Computed values

1. TaRhGe (Pnma), dilute Sr solute: r²SCAN (remark: it replaces Ta; with a chemical potential of -0.65 eV for the replaced atom) heat of solution ΔH<sub>sol</sub> from the pure element 1.34 eV